{"compound": "Ca2MgIn3", "space_group": "Fmmm", "method": "r2SCAN", "electric field gradient (EFG) Vzz at magnesium nuclei [×10²¹ V/m²]": 2.12, "EFG asymmetry (Mg)": 0.01, "Mg quadrupolar coupling magnitude [MHz]": 10.2, "highest ν_NQR(Mg) [MHz]": 3.07}
{"compound": "boric oxide", "space_group": "Cc", "experiment": "B2O3 (amorphous): formation enthalpy -297.6 kcal/mol, or -2.581 eV/atom (298 K, glass)", "method": "r2SCAN", "ΔHf [eV per atom]": -2.46}
{"compound": "4H-SiC–a-Nd0.7Y0.3O1.5 interface", "method": "r²SCAN with hybrid band edges", "remark": "a learned potential made the glass; this method failed a lab check: barrier for electrons; 4f levels left out", "conduction band offset (barrier for electrons) [eV]": -0.101}
{"compound": "C22H16Cl2N6O4", "space_group": "P-1", "method": "r²SCAN+rVV10", "N 2p orbital occupancy per atom": 3.4, "VBM-referenced center of mass of the occupied N 2p partial DOS [eV]": -3.38, "Cl 3p orbital occupancy per atom": 5.0, "VBM-referenced center of mass of the occupied Cl 3p partial DOS [eV]": -3.25}
{"compound": "ZrMnP", "space_group": "Pnma", "system": "Hf substituting for Zr, 12.5% Hf", "method": "PBEsol+DMFT", "largest lasting magnetic moment of any d shell in the paramagnetic regime [μ_B]": 1.658, "highest instantaneous on-site magnetic moment of the d electrons [μ_B]": 2.445}
{"compound": "Y4Pt2Zn5", "space_group": "P2/m", "method": "r2SCAN", "intraband plasma frequency [eV]": 3.78, "Fermi velocity vF (rms) [×10⁵ m/s]": 4.36, "interconnect figure of merit ρλ [×10⁻¹⁶ Ω m²]": 16.4, "lowest Drude plasma frequency [eV]": 3.27, "ħω_p (max) [eV]": 4.37, "product of resistivity and electron mean free path along the most favourable axis [×10⁻¹⁶ Ω m²]": 13.0}
{"compound": "Fe15O16", "space_group": "P1", "method": "HSE06", "theoretical Eg (direct) [eV]": 1.51}
{"compound": "Ba2HfTiO6", "space_group": "P4mm", "system": "N replacing O, Wyck. 1b, frac. coords. 0.5 0.5 0.96", "method": "r²SCAN with HSE06 band edges", "remark": "further charges may be stable", "unpaired-spin count for q = +3": 2, "unpaired-spin count for q = +2": 1, "unpaired-spin count for q = 0": 1, "unpaired-spin count for q = -1": 0.00}